Crystal; Symmetry; Functional; Remark; Result
TiSe5; Cmcm, No. 63; r2SCAN + spin-orbit coupling; The undoped crystal's own electrons and holes change the coefficient by 10 μV/K or more up to 10¹⁹ per cm³ at 300 K, up to 10¹⁹ at 600 K and up to 10²⁰ at 900 K, and the second set's often at heavier doping and lower temperature too. Those values, of which some even have their sign reversed, hang on the gap, and on giving electrons and holes the same relaxation time. r2SCAN usually makes a gap too narrow; "undoped Seebeck coefficient (300 K) -26 μV/K; undoped Seebeck coefficient (600 K) -10 μV/K"
AgZnCr4Se8; F-43m, No. 216; DFT (r2SCAN); -; volume 21.3 Å³/atom